{"compound": "orthorhombic intermetallic MnPt2", "space_group": "Cmcm", "method": "DFT-r2SCAN", "nearest neighbours (Mn–Pt) [Å]": 2.67, "nearest neighbours (Pt–Pt) [Å]": 2.73}
{"compound": "Y4Ti3O12", "space_group": "R-3", "system": "on the lattice of La4Ti3O12", "method": "WC", "computed band gap [eV]": 2.62}
{"compound": "monoclinic francium gadolinium molybdenum oxide (FrGdMo2O8)", "space_group": "P2/c", "method": "r2SCAN+U", "distance to the next valence band of its spin [eV]": 0.00}
{"compound": "trigonal intermetallic Ni2AgIn2", "space_group": "P3m1", "method": "DFT-HSE06", "bulk modulus [GPa]": 104}